Calculated properties

1. Nb3S6Sc (space group P6322): r²SCAN distance to the convex hull 0.0 meV/atom, cohesive energy Ec 5.71 eV/atom, density ρ 4.52 g cm⁻³
2. Ca5Pt4 (space group C2/m): r²SCAN calculated energy gap including spin-orbit interaction 0.00 eV